Simulation summary

ScV2O6 (Cm, no. 8); r2SCANh; conventional cell volume (18 atoms) 200.3 Å³
SrSiNbVO8 (P3); LDA+U; volume of the conventional unit cell (Z = 1) 162.6 Å³
KNbF6 (P42/mcm); PBE; unit-cell volume 286.2 Å³; number of formula units Z 2
Ga4Ge3 (P63/m, no. 176); r2SCAN; conventional cell volume 382.6 Å³; number of formula units Z 2
Pt3Ni4Ge4 (P3m1, no. 156); PBEsol; cell volume V (Z = 1) 152.9 Å³; volume per atom 13.90 Å³
Dy6In2C (Fm-3m, no. 225); r2SCAN; unit-cell volume (Z = 4) 927.0 Å³; volume per atom 25.75 Å³
Ir3Rh (I4/mmm, no. 139); PBEsol; conventional cell volume (Z = 2) 111.4 Å³; volume per atom 13.92 Å³
PbMgSn2Se4 (Cmmm, no. 65); r2SCAN; unit cell volume (16 atoms) 417.8 Å³